DFT results

Calculations on monoclinic barium palladium indium germanide Ba2Pd6InGe in C2/m, #12 with r2SCAN yield an interband imaginary permittivity ε″ at 3 eV of 9.8 and an interband imaginary permittivity ε″ at 5 eV of 4.0.
Calculations on monoclinic Mg8Ir2In intermetallic in C2/m, #12 with r2SCAN yield an interband imaginary permittivity ε″ at 0.5 eV of 105, an interband imaginary permittivity ε″ at 0.75 eV of 62, an interband imaginary permittivity ε″ at 1 eV of 36, an interband imaginary permittivity ε″ at 1.25 eV of 35, an interband imaginary permittivity ε″ at 1.5 eV of 29 and an interband imaginary permittivity ε″ at 2 eV of 17.